Calculated properties

| compound | symmetry | case | method | remark | DFT-RPBE adsorption energy E_ads of N [eV] |
|---|---|---|---|---|---|
| Mn3Fe | Pmmm | (110) surface | RPBE | relaxed again into space group P4/mmm | -1.14 |